Computed values

B3LYP run on YB4 (yttrium boride) in #127 finished: cell volume (20 atoms) = 204.2 Å³, volume per atom = 10.21 Å³
r2SCAN meta-GGA run on K2Ca3Si3O10 in #2 finished: cell volume (Z = 2) = 490.0 Å³
r2SCAN meta-GGA run on GaAl3N4 in Pm finished: cell volume = 85.20 Å³, number of formula units Z = 1, volume per atom = 10.65 Å³
r2SCAN+U run on PbNiSi2O6 in #15 finished: cell volume = 469.2 Å³, number of atoms in the cell = 40
r2SCAN meta-GGA run on La-Ni-Al compound La2NiAl in #221 finished: cell volume (16 atoms) = 400.6 Å³, volume per atom = 25.04 Å³
r2SCAN meta-GGA run on MgCo2Ge2 (magnesium cobalt germanide) in #139 finished: cell volume = 147.0 Å³, number of atoms in the cell = 10
DFT (PBEsol) run on Cu-Pt-Ag-Al compound CuPt2AgAl4 in #47 finished: cell volume = 115.0 Å³, number of formula units Z = 1, volume per atom = 14.38 Å³
r2SCAN+SOC run on Mg-Cu-Zn-Ga compound MgCu2ZnGa2 in #164 finished: cell volume = 89.06 Å³, number of atoms in the cell = 6
GFN1-xTB (tight binding) run on CSi9 in #160 finished: cell volume (hexagonal axes) = 593.9 Å³, number of atoms in the cell = 30
r2SCAN meta-GGA run on Mg-Pd-In compound MgPd2In6 in #12 finished: cell volume (18 atoms) = 398.2 Å³
r2SCAN meta-GGA run on Mn3Co4Ge in I4/mmm finished: cell volume (Z = 2) = 183.8 Å³
r2SCAN meta-GGA run on Sc5Zr3N8 (scandium zirconium nitride) in #166 finished: cell volume (hexagonal axes) = 557.8 Å³, number of atoms in the cell = 48
r2SCAN+U run on NaV2F5 (sodium vanadium fluoride) in #44 finished: cell volume = 200.5 Å³, number of formula units Z = 2, volume per atom = 12.53 Å³
r2SCAN meta-GGA run on Pd-Au-In compound Pd4Au3In in #139 finished: cell volume (16 atoms) = 262.9 Å³
r2SCAN meta-GGA run on Sc-Ni-Sn compound ScNiSn in #216 finished: cell volume = 230.6 Å³, number of atoms in the cell = 12, volume per atom = 19.22 Å³
DFT (PBEsol) run on B6P5As in #8 finished: cell volume = 285.1 Å³, number of formula units Z = 2